Task: estimate the r²SCAN+rVV10 result for Ga2AlAsTe3 (Cc).
Answer: conventional cell volume (Z = 4) 799.1 Å³

Task: estimate the DFT (r2SCAN) result for SiGe9 (Imm2).
Answer: conventional cell volume 450.2 Å³ and number of atoms in the cell 20